Formula, Space group, Case, Functional, Result
trigonal HfZr2Se6, #164, T/K = 600, r2SCAN+rVV10, median heat-carrier speed in the least thermally conductive direction 1.4 km/s; median relaxation time τ of the heat carriers in the most thermally resistive direction 24 ps
TbBi2O4Br, P4/mmm, at 600 K, r²SCAN, median heat-carrier speed in the least thermally conductive direction 1.6 km/s; median relaxation time τ of the heat carriers in the most thermally resistive direction 21 ps
monoclinic potassium tetratitanate (K2Ti4O9), #12, T/K = 600, r²SCAN, median velocity of phonons carrying heat along the best-conducting direction 2.2 km/s; median lifetime of phonons carrying heat along the best-conducting direction 0.48 ps
monoclinic Mn2PtS6, #12, T/K = 300, r2SCAN+rVV10, median velocity of phonons carrying heat along the best-conducting direction 2.5 km/s; median lifetime of phonons carrying heat along the best-conducting direction 39 ps
monoclinic CaAu2(SO4)4, #12, T/K = 600, r²SCAN, median velocity of phonons carrying heat along the best-conducting direction 2.0 km/s; median lifetime of phonons carrying heat along the best-conducting direction 2.0 ps
monoclinic NaBS2O8, #13, T/K = 300, r²SCAN, median speed of heat-carrying phonons 2.4 km/s
alpha-neodymium metaborate, -, T/K = 600, r²SCAN, median heat-carrier speed in the least thermally conductive direction 2.5 km/s; median relaxation time τ of the heat carriers in the most thermally resistive direction 2.6 ps
Rb2LiLa(BO3)2, P21/c, at 300 K, r²SCAN, median speed of heat-carrying phonons 2.0 km/s